Computed values

Within hybrid DFT (HSE06), Sc3As2 in R-3m is found to have a volume of the unit cell (hexagonal axes) of 341.3 Å³ and a number of atoms in the cell of 15.